{"formula": "BaLa2O4", "sg": "#62", "case": "Vac(O) migration, ion charge: -2, path: the easiest that leads in all three directions", "xc": "r2SCAN on a learned potential's paths", "energy barrier for 3D migration [eV]": 0.99}